First-principles data

[DFT-PBEsol] Al₂BP₃ in P3m1, no. 156 (remark: without LO-TO splitting): highest Γ-point phonon frequency = 704 cm⁻¹
[DFT (r2SCAN)] AcF₆Li₂Rb in Fm3̄m, no. 225, no spin: V/N = 11.9 Å³ per atom
[DFT (r2SCAN)] lead hafnium oxide in Pbam, no. 55: total magnetic moment per atom = 0.00 μB/atom
[HSE06+D3] O₅TiU in Pbcm, no. 57: calculated band gap = 2.74 eV
[DFT (r2SCAN)] Ga₃La₄ in I4̄3d, no. 220: ΔH_f = -0.54 eV/atom
[DFT (r2SCAN)] Cu₂O₂Sr in I4₁/amd, no. 141: volumetric mass density = 5.61 g cm⁻³, cohesion energy = 4.58 eV/atom [experimental value: density = 5.51 g/cm³ (single crystal, direct density measurement)]
[optB86b-vdW] ClSbSe in Pnma, no. 62: total magnetic moment per atom = 0.00 μB/atom
[hybrid DFT (HSE06)] I₄O₂₀Rb₂U₃ in P1̄, no. 2: calculated direct band gap = 4.08 eV, calculated fundamental gap including spin–orbit effects = 3.60 eV